Simulation summary

Na4SrAs2 [R-3m]
functional: MACE-MPA-0 (machine-learned potential)
volume: 26 Å³ per atom